{"compound": "C20H23N3O6S2", "space_group": "P1", "method": "r2SCAN+rVV10", "Bader partial charge averaged over C sites [e]": 0.09, "Bader partial charge averaged over H sites [e]": 0.14, "Bader partial charge averaged over O sites [e]": -1.08, "Bader partial charge averaged over N sites [e]": -0.76, "Bader partial charge averaged over S sites [e]": 1.81}